Calculated properties

* Al2InGaTe2SeS [Cm]: HISS (remark: doubtful: it includes the strain energy of another functional's geometry) enthalpy of mixing ΔH_mix from the Cm end members In3GaTe2SeS and Al3GaTe2SeS -6.149 meV/atom